First-principles data

At the PBEsol+DMFT level, CuFeTi₂ (P4/mmm) shows a Sommerfeld coefficient γ of 11.056 mJ/(mol K²).
According to PBEsol+DMFT, ZrV2CuN (P4/mmm) (on the lattice of ZrTi2CuN) has a Sommerfeld coefficient γ of 19.905 mJ/(mol K²).
At the PBEsol+DMFT level, AlNi₄PdP (P4/mmm) shows a Sommerfeld coefficient γ of 3.542 mJ/(mol K²).
At the PBEsol+DMFT level, V₂TiHf₂Se₁₀ (P-3m1) shows a Sommerfeld coefficient γ of 63.37 mJ/(mol K²).
At the PBEsol+DMFT level, BiNiNb₂ (P2₁/m) ((010) biaxial strain, ε = -0.5%) shows a Sommerfeld coefficient γ of 9.860 mJ/(mol K²).
According to PBEsol+DMFT, WCrZr₁₀ (P-1) has a Sommerfeld coefficient γ of 42.55 mJ/(mol K²).
At the PBEsol+DMFT level, the (110) surface of NiCuTe (F-43m) (6.1 Å film) shows a Sommerfeld coefficient γ of 7.479 mJ/(mol K²).
According to PBEsol+DMFT, NbZrBa₂O₆ (Fm-3m) has a Sommerfeld coefficient γ of 9.00 mJ/(mol K²).
At the PBEsol+DMFT level, In₃RhMg₂ (R-3m) shows a Sommerfeld coefficient γ of 4.494 mJ/(mol K²).
According to PBEsol+DMFT, Cu₃Ti₂Ca (P4/mmm) has a Sommerfeld coefficient γ of 28.578 mJ/(mol K²).
At the PBEsol+DMFT level, a (001) slab of RuP₃ (P-1) (10.9 Å thin film) shows a Sommerfeld coefficient γ of 2.272 mJ/(mol K²).
At the PBEsol+DMFT level, BaRhCoSn2 (P4/nmm) shows a Sommerfeld coefficient γ of 14.850 mJ/(mol K²).
At the PBEsol+DMFT level, NiCaSe₂ (Cmcm) shows a Sommerfeld coefficient γ of 6.284 mJ/(mol K²).
According to PBEsol+DMFT, a (001) slab of Al₂MnGe (Cmcm) (7.9 Å thin film) has a Sommerfeld coefficient γ of 9.772 mJ/(mol K²).
At the PBEsol+DMFT level, Cr2Ta2C3 (C2/m) (+1% biaxial strain in the (010) plane) shows a Sommerfeld coefficient γ of 9.590 mJ/(mol K²).
According to PBEsol+DMFT, Al₂PtPdSc₄ (Pmm2) has a Sommerfeld coefficient γ of 15.664 mJ/(mol K²).